DFT results

* BaGeO3 in P212121: r2SCAN thermal expansion contribution to the band gap temperature coefficient at room temperature -0.14 meV/K, implicit (lattice dilation) part of the zero-point bandgap correction -20 meV, implicit (lattice dilation) shift of E$_{g}$ at room temperature from its static-lattice value -50 meV
* CuPt-type InGaP$_{2}$: r2SCAN constant-volume temperature coefficient of the bandgap at room temperature -0.28 meV/K, electron-phonon zero-point renormalization of the band gap (fixed lattice) -49 meV, explicit electron-phonon contribution to the E$_{g}$ shift at room temperature (zero-point plus thermal) -108 meV
* chalcopyrite MgSnAs2 in I-42d: r2SCAN thermal expansion contribution to the band gap temperature coefficient at room temperature -0.04 meV/K, implicit (lattice dilation) part of the zero-point bandgap correction -18 meV, implicit (lattice dilation) shift of E$_{g}$ at room temperature from its static-lattice value -20 meV
* rutile magnesium fluoride: r2SCAN constant-volume temperature coefficient of the bandgap at room temperature -1.03 meV/K, electron-phonon zero-point renormalization of the band gap (fixed lattice) -810 meV, explicit electron-phonon contribution to the E$_{g}$ shift at room temperature (zero-point plus thermal) -955 meV
* iron aluminum silicide (Fe$_{3}$Al$_{2}$Si$_{3}$) in P$\bar{1}$, #2: r2SCAN temperature derivative of the energy gap at room temperature -0.27 meV/K, zero-point renormalisation (ZPR) of E$_{g}$ -79 meV, total bandgap shift (zero-point + thermal) at room temperature -125 meV, ΔE$_{g}$ (0 K → 300 K) -46 meV, orientationally averaged clamped-ion permittivity 23.80
* calcite-type scandium borate: r2SCAN temperature derivative of the energy gap at room temperature -0.70 meV/K, zero-point renormalisation (ZPR) of E$_{g}$ -692 meV, total bandgap shift (zero-point + thermal) at room temperature -788 meV, ΔE$_{g}$ (0 K → 300 K) -96 meV, orientationally averaged clamped-ion permittivity 3.60
* wurtz-stannite AgCd$_{2}$GaS$_{4}$: r2SCAN constant-volume temperature coefficient of the bandgap at room temperature -0.33 meV/K, electron-phonon zero-point renormalization of the band gap (fixed lattice) -93 meV, explicit electron-phonon contribution to the E$_{g}$ shift at room temperature (zero-point plus thermal) -155 meV
* SrTaSbO$_{6}$ in P$\bar{3}$1c, #163: r2SCAN thermal expansion contribution to the band gap temperature coefficient at room temperature -0.05 meV/K, implicit (lattice dilation) part of the zero-point bandgap correction -30 meV, implicit (lattice dilation) shift of E$_{g}$ at room temperature from its static-lattice value -36 meV